Simulation summary

formula & symmetry & system & theory & remark & result \\
\hline
BeZnSi$_2$As$_4$ & I$\bar{4}$, No. 82 & - & r2SCAN+SOC & - & intrinsic a-axis conductivity normalised by the relaxation time τ at 900 K 0.0032 ×10¹⁸ per Ω m s; σ$_c$/τ (undoped, 900 K) 0.0033 ×10¹⁸ per Ω m s \\
Sm$_2$O$_2$(CN$_2$) & P$\bar{3}$m1, No. 164 & - & r2SCAN meta-GGA & - & mean onsite force constant of the samarium atoms 238 N/m; mean onsite force constant of the carbon atoms 861 N/m; mean onsite force constant of the oxygen atoms 183 N/m; mean onsite force constant of the nitrogen atoms 483 N/m \\
beryllium cadmium zinc telluride BeCd$_2$Zn$_2$Te$_5$ & R3m, No. 160 & keeping the BeHg$_2$Zn$_2$Te$_5$ lattice & r2SCAN meta-GGA & - & lowest zone-centre optic mode frequency (negative when imaginary) 23.42 cm^-1 \\
CaAu$_2$Zn$_6$ intermetallic & P4/mmm, No. 123 & - & r2SCAN meta-GGA & - & computed band gap with SOC 0.00 eV \\
Y$_5$ZrBi$_6$ intermetallic & C2/m, No. 12 & - & r2SCAN+rVV10 & - & Fermi-level density of states 0.26 per eV per atom \\
SbSeI & P2$_1$/m, No. 11 & - & HSE06 hybrid DFT & - & computed monolayer bandgap E$_g$ 1.93 eV \\
cesium tungsten fluoride Cs$_2$WF$_6$ & P$\bar{3}$m1, No. 164 & - & r2SCAN+U & - & effective mass of electrons 17.00 m_e \\
CdS(000$\bar{1}$) covered by Be & - & - & r2SCAN with HSE06 band edges & this method failed a lab check: a barrier's change between two contacts on one III–V crystal; this method failed a lab check: a barrier's change between two nitrides or other such compounds on Si or Ge & Φ$_{Bn}$ -0.220 eV; Φ$_{Bp}$ 2.38 eV \\
ThOHF & R-3m & - & r2SCAN+D3(BJ) & - & computed energy band gap 4.54 eV \\
Sr$_3$La$_3$Sn$_4$ intermetallic & Amm2, No. 38 & - & r2SCAN meta-GGA & - & E_above_hull 60 meV/atom; atomization energy per atom 3.81 eV per atom; mass density 5.46 g/cm³; energy of formation including the spin-orbit interaction -0.794 eV per atom \\
CoSeO3·H2O & P21/c & - & r2SCAN+U+rVV10 & without LO-TO splitting & ω$_{max}$(Γ) 3579 cm^-1 \\
GaB$_2$NAs$_2$ & P3m1, No. 156 & - & HSE06 hybrid DFT & - & formation energy -0.24 eV per atom \\